Calculated properties

At the PET-OMAD-S (machine-learned potential) level, In3BN2P2 (space group P-4m2) (+0.75% biaxial strain in the (001) plane) shows an energy relative to the unstrained cell of 0.916 meV/atom and a mean in-plane stress, positive in tension of 1.131 GPa.

At the DFT (LDA) level, orthorhombic In2Pd5 (space group Cccm, #66) (remark: doubtful: it includes the strain energy of another functional's geometry) shows a formation energy of -0.4 eV/atom.

According to MEAM (force field), tetragonal CoNi (space group P4/nmm, #129) (superlattice with 4/4 periodicity) has a volume of 11 Å³/atom.

According to DFT (r2SCAN), tetragonal In2LaMg6 (space group P4/mmm, #123) has a quadrupole coupling size (In) of 115 MHz and a highest NQR line (In) of 19.1 MHz.